Calculations on tetragonal CsNaOsO4 [I-4, #82] (-1.5% isotropic strain within the (100) plane) with DFT (r2SCAN) yield a c lattice constant of 7.923 Å, a density of 4.243 g/cc, a mean NN distance of 2.047 Å, a shortest center-to-vertex distance in the Na coordination polyhedron of 2.304 Å, a distance from sodium to the furthest atom in its first coordination sphere of 2.326 Å and a strain along the (100) plane normal of 1.137 %.
With DFT (r2SCAN), we obtain for tetragonal Cu2ZnI4 [I-42m, #121] (uniaxial strain ∥ [100]: -1%) a c lattice constant of 11.96 Å, a density of 5.311 g/cc, a mean NN distance of 2.614 Å, a shortest center-to-vertex distance in the I coordination polyhedron of 2.611 Å, a distance from iodine to the furthest atom in its first coordination sphere of 2.631 Å and a ⟨ε⊥⟩ of 0.350 %.
With DFT (r2SCAN), we obtain for AlB2-type TaB2 [P6/mmm, #191] (-1.5% isotropic strain within the (10-10) plane) a c lattice constant of 3.258 Å, a density of 12.53 g/cc, a mean NN distance of 1.981 Å, a shortest center-to-vertex distance in the Ta coordination polyhedron of 2.407 Å, a distance from tantalum to the furthest atom in its first coordination sphere of 2.429 Å and a strain along the (10-10) plane normal of 0.935 %. Measurements on unstrained TaB2 (P6/mmm) find a density of 12.5 g/cm³ (given as specific gravity). Measurements on unstrained TaB2 (hexagonal, P6/mmm) find a = 3.1, c = 3.3 Å.
With DFT (r2SCAN), we obtain for tetragonal PtPd2Cu9 [P4/mmm, #123] (uniaxial strain ∥ [100]: -2%) a c lattice constant of 11.15 Å, a density of 10.91 g/cc, a mean NN distance of 2.587 Å, a shortest center-to-vertex distance in the Pd coordination polyhedron of 2.587 Å, a distance from palladium to the furthest atom in its first coordination sphere of 2.625 Å and a ⟨ε⊥⟩ of 0.855 %.